Calculated properties

PBEsol gives cubic AlAgRuPt (#216) a volume of the unit cell (Z = 4) of 233.5 Å³. r2SCAN+SOC gives ScIn (P4/mmm) a volume of the unit cell of 44.53 Å³ and a number of atoms in the cell of 2.